DFT results

vacancy-ordered double perovskite potassium hexachlorostannate(IV) (Fm3̄m) / DFT (PBEsol) / volume of the unit cell: 976.1 Å³ / number of atoms in the cell: 36
wurtzite MgO (P63mc) / SevenNet-l3i5 (machine-learned potential) / cell volume (4 atoms): 48.85 Å³
orthorhombic Zn₂AuLa (Amm2) / DFT (r2SCAN) / unit cell volume: 328.8 Å³ / number of atoms in the cell: 16
Na2CoSnI6 (R3) / DFT (r2SCAN) (remark: doubtful) / cell volume V (hexagonal axes, 30 atoms): 1090 Å³